Within DFT (r2SCAN), the 99Ru Mössbauer spectrum of Y$_{3}$RuSi$_{2}$ in Pnma is found to have an isomer shift against Ru metal (Ru) of -0.03 mm/s, a quadrupole coupling (Ru) of 1.04 mm/s, a field gradient Vzz (Ru) of 13.4 ×10²¹ V/m² and a field gradient's asymmetry (Ru) of 0.08.

The 99Ru Mössbauer spectrum of CaLa4Ru in P21/m was studied in DFT (r2SCAN), where its isomer shift against Ru metal (Ru) equals 0.23 mm/s, its quadrupole coupling (Ru) equals -0.48 mm/s, its field gradient Vzz (Ru) equals -6.19 ×10²¹ V/m² and its field gradient's asymmetry (Ru) equals 0.88.